Calculated properties

| crystal | symmetry | theory | result |
|---|---|---|---|
| Ga2InAsSb2 | P3m1, no. 156 | PET-OMat-S (machine-learned potential) | unit cell volume (Z = 1) 180.9 Å³; volume per atom 30.15 Å³ |
| SiSn | P3m1 | GFN1-xTB (tight binding) | unit cell volume 161.8 Å³; number of atoms in the cell 6 |
| PtIn2GeO6 | R3, no. 146 | r2SCAN+D3(BJ) | unit cell volume (hexagonal axes, Z = 3) 353.3 Å³ |
| TiVW | P3m1, no. 156 | MACE-MPA-0 (machine-learned potential) | unit cell volume (Z = 1) 45.75 Å³ |
| Ba2La4Sb3O2 | I4/mmm, no. 139 | MACE-MPA-0 (machine-learned potential) | unit cell volume 677.9 Å³; number of atoms in the cell 22 |
| Sc2LaAl9 | R-3m, no. 166 | GGA-PBEsol | unit cell volume (hexagonal axes) 670.1 Å³; number of atoms in the cell 36 |
| ZrTe2 | R-3m, no. 166 | HSE06+D3(BJ) | unit cell volume (hexagonal axes, 18 atoms) 511.0 Å³; volume per atom 28.39 Å³ |
| Sc2Mo3 | I4/mmm, no. 139 | r²SCAN | unit cell volume 187.2 Å³; number of formula units Z 2 |
| LiInS2 | P3m1, no. 156 | PET-MAD-S 1.6 (machine-learned potential) | unit cell volume (4 atoms) 91.45 Å³ |
| Ta5SeS | I4mm, no. 107 | vdW-DF-cx | unit cell volume 243.6 Å³; number of formula units Z 2 |
| orthorhombic tridymite (SiO2) | C2221 | non-SCC DFTB (tight binding) | unit cell volume 333.7 Å³; number of atoms in the cell 24 |
| AgBeSb | P6_3mc, no. 186 | LAK | unit cell volume 127.1 Å³; number of formula units Z 2 |
| Mg8PdCd7Si16P32 | P-4, no. 81 | r2SCANh | unit cell volume 1328 Å³; number of atoms in the cell 64; volume per atom 20.75 Å³ |
| Zr3Te2Se | R32, no. 155 | r²SCAN | unit cell volume (hexagonal axes) 412.9 Å³; number of atoms in the cell 18; volume per atom 22.94 Å³ |
| Zr2Ta4Al3C3 | C2/c | r²SCAN | unit cell volume (48 atoms) 724.3 Å³ |
| NaLaLi2Cl6 | R3 | GGA-PBEsol | unit cell volume (hexagonal axes) 696.4 Å³; number of atoms in the cell 30; volume per atom 23.21 Å³ |
| full-Heusler Fe2TiSn | - | r2SCAN+rVV10 | unit cell volume 218.1 Å³; number of atoms in the cell 16; volume per atom 13.63 Å³ |
| SiB4O8 | R3, no. 146 | r²SCAN | unit cell volume (hexagonal axes, Z = 18) 4886 Å³ |
| Ti3BO | Pmn2_1, no. 31 | r²SCAN | unit cell volume 464.4 Å³; number of formula units Z 8 |
| Ba2CdBi2 | Cmc2_1, no. 36 | r²SCAN | unit cell volume 806.8 Å³; number of atoms in the cell 20; volume per atom 40.34 Å³ |
| SrNi3P3 | Pm-3n | r²SCAN | unit cell volume (Z = 2) 234.9 Å³; volume per atom 16.78 Å³ |
| Sc2InN | R-3m, no. 166 | r2SCAN+D3(BJ)-ATM | unit cell volume (hexagonal axes) 203.1 Å³; number of formula units Z 3 |
| K3LiO2 | Ibam | r2SCAN+D3(BJ) | unit cell volume 457.7 Å³; number of formula units Z 4 |
| Ti3WB4 | Pm | r²SCAN | unit cell volume 83.12 Å³; number of formula units Z 1 |
| RuCuAl3 | I4mm, no. 107 | GGA-PBEsol | unit cell volume 135.2 Å³; number of formula units Z 2 |
| LaScO3 | P3m1 | r²SCAN | unit cell volume 206.4 Å³; number of atoms in the cell 15; volume per atom 13.76 Å³ |
| CrV7O12 | R3 | r²SCAN | unit cell volume (hexagonal axes) 593.4 Å³; number of formula units Z 3; volume per atom 9.890 Å³ |
| SrSc2TiO6 | P-3m1, no. 164 | GGA-PBEsol | unit cell volume 128.6 Å³; number of formula units Z 1 |
| MoCr2Ge6 | C222, no. 21 | GGA-PBE | unit cell volume (18 atoms) 261.4 Å³ |
| Sr2MnWO6 | R-3, no. 148 | r²SCAN | unit cell volume (hexagonal axes) 386.1 Å³; number of formula units Z 3 |
| Ti6Al2O | P-3m1 | r²SCAN | unit cell volume 135.0 Å³; number of formula units Z 1 |
| Na3PO4 | I-42m, no. 121 | SevenNet-0 (machine-learned potential) | unit cell volume 224.6 Å³; number of atoms in the cell 16; volume per atom 14.04 Å³ |